[r²SCAN with independent particles and HSE06's gap, where absorption reaches 1 per μm] chalcopyrite AlCuTe2, gap: HSE06, wavelength: 1550, thickness: 500: threshold energy hν for an absorption coefficient of 1 per micron = 2.46 eV
[r²SCAN with independent particles and HSE06's gap, where absorption reaches 1 per μm] tetragonal MgLi2SiTe4 (I-4, no. 82), gap: HSE06, wavelength: 248, thickness: 500 (remark: by direct transitions alone, 0.33 eV above the indirect gap): threshold energy hν for an absorption coefficient of 1 per micron = 2.90 eV